DFT results

We ran HSE on VGe2 (I4/mmm) and found that its unit cell volume is 85.50 Å³ and its number of atoms in the cell is 6.
We ran r2SCAN+rVV10 on Ag2LiCl6 (P21/c) and found that its volume of the unit cell is 402.1 Å³, its number of atoms in the cell is 18 and its volume per atom is 22.34 Å³.
We ran HSE on ZnCdRb2As2 (P-6m2) and found that its unit cell volume is 185.8 Å³ and its number of atoms in the cell is 6.
We ran SevenNet-0 (machine-learned potential) on SrNi2Sb2 (I4/mmm) and found that its unit cell volume is 216.9 Å³, its number of formula units Z is 2 and its volume per atom is 21.69 Å³.
We ran MACE-MPA-0 (machine-learned potential) on GaReBe4 (F-43m) and found that its unit cell volume (24 atoms) is 233.9 Å³.
We ran GGA-PBEsol on Sn3TiO8 (Immm) and found that its volume of the conventional unit cell is 282.9 Å³, its number of atoms in the cell is 24 and its volume per atom is 11.79 Å³.
When AuAgSn2 (P3m1) is calculated with PET-OMat-S (machine-learned potential), the conventional cell volume is 288.3 Å³ and the number of formula units Z is 3.
When Bi4Rh6Sr (P-6m2) is calculated with r²SCAN, the cell volume (Z = 1) is 219.8 Å³.